Calculated properties

Calculations on rhombohedral K3Pu3SbSe8 (R-3m) with r2SCAN+rVV10 yield a total magnetic moment per atom of 0.93 μ_B/atom.
With r2SCAN meta-GGA, we obtain for Au2NiIn (I-4m2) (on the lattice of Au2AgIn) a ⟨d_NN⟩ of 2.908 Å and a mean distance d_avg of the 12 nearest atoms from the Ni site of 2.962 Å.